Simulation summary

TlCePdSe3 (P2_1/m) by r2SCAN+rVV10 → colour CIELAB (L*) 63, colour CIELAB (a*) 1, colour CIELAB (b*) 3, colour CIELAB (C*) 3
Na2HgSnCl6 (R3) by DFT (r2SCAN) → lowest optical phonon at the zone centre (negative if imaginary) 48.85 cm⁻¹